With PBEsol+DMFT, we obtain for tetragonal AgNi6Rh (space group P4/mmm, #123) an electronic specific heat coefficient Cel/T of 69.680 mJ/(mol K²).
Calculations on Ba6AgAu3 (space group P21/m) with r2SCAN yield a ΔE_hull of 24 meV atom⁻¹, a cohesive energy of 3.06 eV per atom, a DOS at EF of 0.64 per eV per atom, an unenhanced Sommerfeld coefficient γ of 15.1 mJ/(mol K²), a ρ of 5.96 g/cm^3 and a formation enthalpy with spin-orbit coupling of -0.525 eV per atom.